First-principles data

- GaInCu$_2$Te$_4$ [I$\bar{4}$2m]: PET-MAD-S 1.6 (machine-learned potential) cell volume 460.8 Å³, number of formula units Z 2